{"compound": "Ti3Ir2In3", "space_group": "P-62m", "method": "GGA-PBEsol", "c33 [GPa]": 266.2, "c44 [GPa]": 76.29, "Voigt-Reuss-Hill Poisson ratio ν_VRH": 0.288, "speed of sound (longitudinal, polycrystalline) [km s⁻¹]": 4.914, "transverse acoustic velocity v_T in polycrystalline form [km s⁻¹]": 2.679, "Debye characteristic temperature from elastic data [K]": 344.0}
{"compound": "Li3Y3TiS8", "space_group": "R-3m", "method": "r²SCAN", "m_h (∥ ab) [m_0]": 2.3, "hole eff. mass (c direction) [m_0]": 0.52}
{"compound": "monoclinic ZrO2", "system": "Zr_i center, at the defect's most favorable μ limit", "method": "r2SCAN with HSE06 band edges", "remark": "further charges may be stable", "defect formation enthalpy with the Fermi energy at midgap [eV]": 0.25}
{"compound": "MgO2", "space_group": "No. 205", "method": "r²SCAN", "volume [Å^3/atom]": 9.4}
{"compound": "La4Si2O7Se3", "space_group": "No. 141", "system": "V_La center, Wyck. 16h, x/a = 0, y/b = 0.01, z/c = 0.33", "method": "r2SCAN with HSE06 band edges", "remark": "further charges may be stable", "number of unpaired electrons in the +1 charge state": 0.00, "number of unpaired electrons in the -2 charge state": 1, "number of unpaired electrons in the -3 charge state": 0.00}
{"compound": "Sc2MgGa2", "space_group": "P4/mbm", "system": "Ga 2p core level, reference: gallium, in space group 64", "method": "r²SCAN", "binding energy E_B (E_F = 0) [eV]": 1115.55, "core-level shift (CLS) [eV]": -0.85, "initial-state CLS [eV]": -0.65, "core-hole screening contribution to the binding energy shift [eV]": -0.20}
{"compound": "Ca3MgMnO6", "space_group": "R-3c", "method": "r2SCAN+U", "largest sphere-integrated spin magnetisation [Bohr magnetons]": 2.58, "avg. spin splitting (VBM − 1 eV to VBM) [eV]": 0.011, "average spin splitting within 1 eV above the conduction band minimum [eV]": 0.006, "energy change from the most favourable altermagnetic order to the most favourable competing order [meV per magnetic atom]": 1.4}
{"compound": "Ta3TiSi2C6", "space_group": "No. 156", "method": "GGA-PBEsol", "volume [Å^3/atom]": 12.6}
{"compound": "zincblende MgTe", "system": "Sb_Te center, at the defect's most favorable μ limit", "method": "r2SCAN+rVV10 with HSE06 band edges", "formation energy at the VBM for charge state +2 [eV]": 0.64, "formation energy at the VBM for charge state +1 [eV]": 0.70, "formation energy at the VBM for charge state 0 [eV]": 1.27, "formation energy at the VBM for charge state -1 [eV]": 2.54}
{"compound": "IrAlYO6", "space_group": "No. 163", "system": "evaluated at temperature T = 600 K", "method": "r²SCAN", "phonon frequency below which 50% of the heat is carried [1/cm]": 71, "phonon frequency below which 90% of the heat is carried [1/cm]": 172}
{"compound": "beta-ZrBaF6", "method": "DD-r2SCANH", "calculated minimum vertical band gap [eV]": 11.99}
{"compound": "SnTiZrO6", "space_group": "No. 102", "method": "r²SCAN", "elastic stiffness C11 [GPa]": 270, "elastic stiffness C12 [GPa]": 183, "elastic stiffness C13 [GPa]": 156, "elastic stiffness C33 [GPa]": 450, "elastic stiffness C44 [GPa]": 102, "elastic stiffness C66 [GPa]": 211}